DFT results

According to r2SCAN+U on a learned potential's paths, Mg migration by the vacancy mechanism in MgV2O4 in I41/a (charge: 2, path: the easiest) has an Em of 0.60 eV.

According to r2SCAN+SOC, inverse spinel SnZn2O4 in Imma has a Seebeck coefficient α at 900 K without doping of -710 μV K⁻¹.

According to r2SCAN+rVV10, tetragonal Zr2N in P42/mnm has a modulus of elasticity in shear of 75 GPa and a Young modulus of 199 GPa.

At the PBEsol level, orthorhombic CuNiLaCa in Amm2 ([001] axis strained uniaxially by -3%) shows a density of states within about 0.2 eV of the Fermi energy of 0.736 states/eV per atom, a ⟨vF⟩ of 3.546 10⁵ m/s, an elastic strain energy of 2.753 meV atom⁻¹ and an applied uniaxial stress (σ > 0 for tension) of -1.329 GPa.

At the optB88-vdW level, hexagonal Hf4Si2GeZn in P-6m2 shows a volume of 20.0 Å³ per atom.

At the r²SCAN level, BaAgSi2 in Cmcm (remark: metallic, and in good metals electrons carry most of the heat) shows a ratio of bulk modulus to shear modulus of 1.56, a longitudinal sound velocity of 4.57 km/s, a S-wave velocity VS of 2.69 km/s, a vm of 2.98 km/s, a Debye temperature of 310 K and a minimum lattice thermal conductivity κ_min of 0.68 W m⁻¹ K⁻¹.

At the r2SCAN+U level, lammerite-β (Cu3As2O8) shows a distance to the convex hull of 0.0 meV atom⁻¹ and a theoretical density of 5.02 g/cm3. When Cu3As2O8 (lammerite, P21/c) is measured, the density is 5.18 g/cm³.

According to r²SCAN, triclinic Yb2Te4SO14 in P-1 has an electron DOS mass mde of 22 m_e, an effective density of states in the conduction band at 300 K of 2.5e+21 cm^-3, an energy offset of the next same-spin conduction band of 0.27 eV, a hole eff. mass of 9.1 m_e, a density of states effective mass of holes of 8.3 m_e and a VB effective density of states at 300 K of 6e+20 cm^-3.